compound; functional; remark; Grüneisen coefficient at a temperature of 300 K; expt.
fcc metallic lithium; DFT (PBEsol); doubtful; 0.808; Li (Im-3m): Grüneisen parameter = 0.93 (thermal expansion)